Simulation summary

## AlGa₂AsTe₃ (Cm)
HSE03 results
computed E_g: 0.6 eV